According to HSE06, MnNa$_5$S$_4$ (space group Pmmn, no. 59) has a calculated direct band gap of 1.11 eV.